Formula & Space group & Method & Remark & Result \\
\hline
AlInMgSeS$_3$ & P1 & PET-OMAD-S (machine-learned potential) & - & unit cell volume 169.7 Å³; number of atoms in the cell 7 \\
GaZrRh$_2$ & I4/mmm & r2SCAN & - & unit cell volume 124.1 Å³; number of atoms in the cell 8 \\
CuBe$_5$ & F$\bar{4}$3m & HSE06 & - & unit cell volume (Z = 4) 204.5 Å³ \\
Cs2ZnTiTe4 & I-42m & PBE & - & unit cell volume 619.2 Å³; number of atoms in the cell 16 \\
Zn$_3$LaMg$_2$ & P6/mmm & PBEsol & - & unit cell volume 119.1 Å³; number of formula units Z 1; volume per atom 19.84 Å³ \\
beta-copper tetraborate & - & r²SCAN+U+rVV10 & - & unit cell volume (48 atoms) 354.7 Å³ \\
Lu3Co4Tl3 & Cmmm & r2SCAN & - & unit cell volume (Z = 2) 390.6 Å³ \\
VMoSe$_4$ & P$\bar{6}$m2 & optB88-vdW & - & unit cell volume 127.2 Å³; number of formula units Z 1 \\
triclinic PdPtTi$_{4}$Sn$_{14}$O$_{40}$ & P-1 & r²SCANh & - & unit cell volume 690.0 Å³; number of formula units Z 1 \\
Y$_4$Se$_3$STe$_2$ & C2 & r2SCAN & - & unit cell volume 634.9 Å³; number of formula units Z 2 \\
Pa$_4$SmNd$_3$O$_{16}$ & P$\bar{4}$m2 & r2SCAN & - & unit cell volume 325.7 Å³; number of formula units Z 1 \\
Mn2FeNi2CoAl2 & P-4m2 & r2SCAN & doubtful: the cells may be in different spin or electronic states, so their differences needn't come from the stated change & unit cell volume (Z = 1) 93.45 Å³; volume per atom 11.68 Å³ \\
AgPN$_2$ & I$\bar{4}$2d & r2SCAN & - & unit cell volume 175.7 Å³; number of formula units Z 4 \\
Cu6Al19Se32 & Cm & r2SCAN & - & unit cell volume 2678 Å³; number of atoms in the cell 114 \\
InAu$_2$BSe$_4$ & I$\bar{4}$ & PBEsol & - & unit cell volume (Z = 2) 361.9 Å³ \\
ZnHgCd$_2$S$_4$ & Cm & r2SCAN & - & unit cell volume 383.2 Å³; number of atoms in the cell 16; volume per atom 23.95 Å³ \\
Nowotny–Juza ZnLiN & - & PBEsol & - & unit cell volume (12 atoms) 113.9 Å³; volume per atom 9.488 Å³ \\
Mg3CdSe4 & Pmn21 & r²SCAN+rVV10 & - & unit cell volume 425.8 Å³; number of formula units Z 2 \\
rock-salt GdN & - & r2SCAN & - & unit cell volume (8 atoms) 123.0 Å³ \\
CdZn3S2Se2 & P3m1 & PBE & - & unit cell volume 186.2 Å³; number of formula units Z 1 \\
Pb$_3$Sn$_3$S$_2$Se$_4$ & C2 & PBEsol & - & unit cell volume (24 atoms) 632.9 Å³ \\
Pb$_2$Cs$_2$Cl$_3$I$_3$ & P$\bar{4}$m2 & PBE+D3(BJ) & - & unit cell volume 443.2 Å³; number of formula units Z 1 \\
orthorhombic Ge1 O8 Sn1 Ti2 & Pmmm & PBEsol & - & unit cell volume 127.2 Å³; number of formula units Z 1 \\
Cd3SSeTe & Cm & HSE06 & - & unit cell volume (Z = 2) 356.2 Å³ \\
LaZr3 & P4/mmm & r2SCAN & - & unit cell volume (Z = 1) 104.7 Å³; volume per atom 26.18 Å³ \\
LiNi$_8$ & I4/mmm & HISS & doubtful & unit cell volume 219.4 Å³; number of formula units Z 2; volume per atom 12.19 Å³ \\
SnRh$_3$Fe$_2$ & Cmmm & r2SCAN & - & unit cell volume (12 atoms) 173.0 Å³; volume per atom 14.42 Å³ \\
CaNH & P4/nmm & rev-vdW-DF2 & - & unit cell volume 75.06 Å³; number of formula units Z 2 \\
ZnIrSr$_2$ & R3m & MS1 & - & unit cell volume (hexagonal axes) 394.9 Å³; number of formula units Z 3 \\
Ni$_3$Nb & P2$_1$/m & r2SCAN & - & unit cell volume 192.7 Å³; number of atoms in the cell 16 \\
PbSi$_5$Ge$_5$C & Cm & PET-OMAD-S (machine-learned potential) & - & unit cell volume (24 atoms) 492.4 Å³; volume per atom 20.52 Å³ \\
Cu$_2$Ni$_2$MoNb$_3$ & P4mm & r2SCAN & - & unit cell volume 115.4 Å³; number of atoms in the cell 8 \\